Simulation summary

monoclinic AgMg<sub>2</sub>InS<sub>4</sub> in Cm by r²SCAN => mean longitudinal polar phonon 35 meV
MoSi2O7 in P21 by r²SCAN+rVV10 => formation energy -2.65 eV/atom
triclinic MnAu<sub>8</sub>Ga<sub>2</sub> in P-1 by r²SCAN => states at the Fermi level per eV per atom of its element (Mn 3d) 0.23, states at the Fermi level per eV per atom of its element (Au 5d) 0.070, states at the Fermi level per eV per atom of its element (Ga 4s) 0.098, states at the Fermi level per eV per atom of its element (Ga 4p) 0.34
monoclinic Ba<sub>6</sub>Pt<sub>2</sub>PI<sub>3</sub> in C2/m by r²SCAN+rVV10 => states at the Fermi level per eV per atom of its element (Ba 5d) 0.90, states at the Fermi level per eV per atom of its element (Pt 5d) 0.033, states at the Fermi level per eV per atom of its element (P 3p) 0.30, states at the Fermi level per eV per atom of its element (I 5p) 0.057
rhombohedral TaV<sub>3</sub>O<sub>6</sub> in R3, temperature: 300, grain: 50 by r²SCAN+U (remark: without scattering by spins) => lattice thermal conductivity in its best direction at 300 K by the Boltzmann equation in r2SCAN+U 15.47 W/(m K), mean lattice thermal conductivity with one isotope of each element at 300 K by the Boltzmann equation in r2SCAN+U 14.41 W/(m K), lattice thermal conductivity along a at 300 K by the Boltzmann equation in r2SCAN+U 13.88 W/(m K), lattice thermal conductivity along b at 300 K by the Boltzmann equation in r2SCAN+U 13.88 W/(m K), lattice thermal conductivity along c at 300 K by the Boltzmann equation in r2SCAN+U 15.47 W/(m K)
stannite Cu2CdSiTe4 in I-42m by HSE06+D3 => computed band gap 1.42 eV
cubic MgTiRuRh in F-43m by r²SCAN => interband ε2 (3 eV) 23, interband ε2 (5 eV) 9.3
monoclinic ordered Ta<sub>2.5</sub>Nb<sub>2.5</sub>Ir in C2/m by r²SCAN => width of hyperbolic range 0.00 eV, mean interband ε2 from 800 to 2500 nm 66